First-principles data

- cubic InRhTi6 (Pm-3, No. 200): DFT-PBE E_f -0.25 eV/atom
- monoclinic Mn2BaKSb4 (Pm, No. 6): a learned potential, which relaxed it where DFT didn't MLIP equilibrium volume V0 31.83 Å³/atom, E_form (relaxed and evaluated with an ML potential) -0.462 eV/atom, distance to the convex hull for the structure optimised solely with a machine-learnt potential 68 meV/atom
- Na2PbMgO4 (P2/m): DFT-PBEsol density 5.84 g/cm³
- trigonal Ba2NaN (P-3m1, No. 164): r2SCAN+rVV10 density 3.61 g/cm³, energy above the convex hull of competing phases 8 meV/atom, cohesive energy of the solid 3.07 eV/atom, DOS at the Fermi level 0.52 per eV per atom
- hexagonal RbCdCO3F (P-6c2, No. 188): DFT-r2SCAN net magnetic moment μ 0.00 μB per atom
- rhombohedral YTlS2 (R-3m, No. 166), lattice parameters set to KYS2 values: DFT-PBE direction-averaged hole mass mh (harmonic mean) 0.309 m_e
- InSnSeCl (Pmn21): rev-vdW-DF2 density 5.18 g/cm³
- wurtzite AlN (P63mc), +2% biaxial strain in the (0001) plane: DFT (LDA) average electron effective mass 0.29 m_e